First-principles data

According to rev-vdW-DF2, SbAsTe₃ (space group #160) has a cell volume V (hexagonal axes, 15 atoms) of 455.9 Å³.

At the PET-MAD-S 1.6 (machine-learned potential) level, Ag₄CuAu₃Sb₄ (space group #121) shows a unit cell volume of 503.2 Å³ and a number of atoms in the cell of 24.

According to PBEsol, CN (space group Pnnm) has a unit cell volume of 49.01 Å³, a number of atoms in the cell of 8 and a volume per atom of 6.126 Å³.

At the r2SCAN+rVV10 level, CsSn(OH)₃ (space group #146) shows a unit-cell volume (hexagonal axes, Z = 3) of 494.4 Å³ and a volume per atom of 20.60 Å³.

According to LDA, NiAg₄ (space group #12) has a unit cell volume of 149.2 Å³, a number of atoms in the cell of 10 and a volume per atom of 14.92 Å³.

At the r2SCAN level, Ca6NiZn3 (space group Immm) shows a cell volume V (Z = 4) of 1099 Å³.

According to r2SCAN, AlMoN₂ (space group #164) has a unit-cell volume of 36.75 Å³, a number of atoms in the cell of 4 and a volume per atom of 9.187 Å³.

At the r2SCAN level, Y2Ta3Ge4 (space group P41212) shows a unit-cell volume of 669.6 Å³, a number of atoms in the cell of 36 and a volume per atom of 18.60 Å³.

According to PET-OMAD-S (machine-learned potential), SrAl2Te4 (space group I422) has a volume of the conventional unit cell (14 atoms) of 446.8 Å³ and a volume per atom of 31.92 Å³.

At the HSE06 level, La2HfTaO7F (space group P-1) shows a unit-cell volume of 335.8 Å³, a number of formula units Z of 2 and a volume per atom of 13.99 Å³.

According to MACE-MPA-0 (machine-learned potential), La₃Pd₂O₇ (space group #139) has a volume of the conventional unit cell of 337.9 Å³, a number of atoms in the cell of 24 and a volume per atom of 14.08 Å³.

At the r2SCAN level, CoNi₃Pt₄ (space group #123) shows a cell volume of 105.6 Å³, a number of formula units Z of 1 and a volume per atom of 13.20 Å³.

According to r2SCAN+rVV10, GdBiCuO₄ (space group #107) has a unit cell volume (14 atoms) of 186.5 Å³.

According to r2SCAN, CaMn₂Si₂ (space group #139) has a unit cell volume (10 atoms) of 175.8 Å³.

According to r2SCAN, half-Heusler niobium iron antimonide has a cell volume of 207.8 Å³ and a number of formula units Z of 4.

According to HSE06, TiTaCu4 (space group Immm) has a cell volume (12 atoms) of 161.2 Å³.

At the PET-OMat-S (machine-learned potential) level, In₂Ga₃Al₂P₇ (space group #160) shows a unit cell volume (hexagonal axes, 42 atoms) of 940.5 Å³.

According to PBE+D4, LiCuBr₂ (space group #115) has a volume of the conventional unit cell of 88.67 Å³ and a number of atoms in the cell of 4.

At the PBE level, ordered Si₀.₆₂₅Ge₀.₃₇₅ (space group #215) shows a cell volume V of 173.0 Å³, a number of atoms in the cell of 8 and a volume per atom of 21.62 Å³.

At the r2SCAN level, Ba₆Bi₇O₂₁ (space group #148) shows a volume of the unit cell (hexagonal axes) of 1690 Å³ and a number of formula units Z of 3.

According to r2SCAN+rVV10, CdInPS (space group R3m) has a unit cell volume (hexagonal axes, 12 atoms) of 303.5 Å³.

At the MACE-MPA-0 (machine-learned potential) level, HfSnSe₄ (space group #74) shows a volume of the unit cell (Z = 4) of 668.9 Å³.

At the r2SCAN+D3 level, orthorhombic germanium disulfide (space group #43) shows a cell volume V of 1825 Å³ and a number of atoms in the cell of 72.

At the r2SCAN level, Zn₅Al (space group #123) shows a volume of the unit cell of 87.84 Å³ and a number of atoms in the cell of 6.

According to PBEsol, HgGa₄P₄Se (space group #160) has a unit-cell volume (hexagonal axes) of 644.2 Å³, a number of atoms in the cell of 30 and a volume per atom of 21.47 Å³.

According to HISS, Ni₂MnCu (space group #15) (remark: not the ground state; doubtful) has a unit cell volume of 212.5 Å³, a number of atoms in the cell of 16 and a volume per atom of 13.28 Å³.

At the r2SCAN level, MgAuGa (space group #62) shows a unit cell volume of 216.4 Å³ and a number of atoms in the cell of 12.

According to r2SCAN, RbNa₆SbO₆ (space group #166) has a unit cell volume (hexagonal axes, Z = 3) of 584.2 Å³.

According to PBE, Rh2CoSi4 (space group Pnma) has a cell volume (28 atoms) of 383.0 Å³.

At the HSE06 level, Mg2LaNbO6 (space group I4/m) shows a volume of the unit cell (20 atoms) of 274.2 Å³.

According to r2SCAN, Ba₄CoTa₂NbO₁₂ (space group #166) has a volume of the unit cell (hexagonal axes) of 1648 Å³ and a number of atoms in the cell of 120.

At the rev-vdW-DF2 level, ZrTi2SnTe8 (space group P2) shows a volume of the conventional unit cell of 352.7 Å³, a number of formula units Z of 1 and a volume per atom of 29.39 Å³.